Q: What does MACE-MPA-0 (machine-learned potential) give for AgLuCs₂Br₆ (space group Fm-3m)?
A: The formation energy is -1.74 eV atom⁻¹.

Q: What does MACE-MPA-0 (machine-learned potential) give for CoLaC₂ (space group Cc)?
A: The formation energy is -0.35 eV atom⁻¹.

Q: What does r2SCAN+rVV10 give for PuCeRb₂S₄ (space group P2/m)?
A: The formation energy is -2.04 eV atom⁻¹.

Q: What does DFT-r2SCAN give for Ir₄CaGe₆ (space group I-42m)?
A: The formation energy is -0.49 eV atom⁻¹.

Q: What does r2SCAN+rVV10 give for Pd₃RuP₅ (space group Pc)?
A: The formation energy is -0.49 eV atom⁻¹.

Q: What does r2SCAN+D3(BJ) give for Al₂Mg₂Se₃Te₂ (space group P-3m1)?
A: The formation energy is -1.04 eV atom⁻¹.

Task: estimate the DFT-r2SCAN result for CaEu2TeO6 (space group R-3).
Answer: formation energy -2.56 eV atom⁻¹

Task: estimate the DFT-r2SCAN result for Cu₁₀CaSr (space group Pmmm).
Answer: formation energy -0.08 eV atom⁻¹

Task: estimate the RPA@r2SCAN result for RhKO₂ (space group P-3m1).
Answer: formation energy -1.19 eV atom⁻¹

Q: What does rSCAN give for PbMg₄SiO₈ (space group P3m1) (remark: doubtful: it includes the strain energy of another functional's geometry)?
A: The formation energy is -2.46 eV atom⁻¹.

Q: What does DFT-r2SCAN give for Zr₆N₅ (space group P4/mmm)?
A: The formation energy is -1.76 eV atom⁻¹.

Task: estimate the r2SCAN+rVV10 result for luzonite-type Ga₃InAs₄.
Answer: formation energy -0.40 eV atom⁻¹

Q: What does DFT-r2SCAN give for K4(SeS)(CO3) (space group P3m1)?
A: The formation energy is -1.57 eV atom⁻¹.

Task: estimate the DFT (LDA) result for VMoW₂Te₈ (space group P3m1) (remark: doubtful: it includes the strain energy of another functional's geometry).
Answer: formation energy -0.19 eV atom⁻¹

Task: estimate the r2SCAN-L result for ZnPtRhMn (space group F-43m).
Answer: formation energy -0.48 eV atom⁻¹

Task: estimate the AM05 result for ZrGe3 (space group Cmcm) (remark: doubtful: it includes the strain energy of another functional's geometry).
Answer: formation energy -0.46 eV atom⁻¹

Q: What does DFT-r2SCAN give for CuAg₃Se₂ (space group Ibam)?
A: The formation energy is -0.10 eV atom⁻¹.

Q: What does r2SCAN+U give for CrMnCa₂O₆ (space group P-1)?
A: The formation energy is -2.59 eV atom⁻¹.

Task: estimate the DFT-r2SCAN result for Nb₉TaSc₁₀O₄₀ (space group P2).
Answer: formation energy -3.37 eV atom⁻¹

Q: What does DFT-r2SCAN give for MoBa₂O₅ (space group I4mm)?
A: The formation energy is -2.73 eV atom⁻¹.

Task: estimate the DFT-PBEsol result for ZrSrSb₂ (space group R-3m).
Answer: formation energy -0.84 eV atom⁻¹

Q: What does DFT-r2SCAN give for CaAlO₄B (space group Ccc2)?
A: The formation energy is -3.14 eV atom⁻¹.

Task: estimate the DFT-r2SCAN result for liberite (BeLi₂SiO₄).
Answer: formation energy -2.83 eV atom⁻¹

Q: What does DFT-r2SCAN give for W₂SrO₇ (space group P-1)?
A: The formation energy is -2.63 eV atom⁻¹.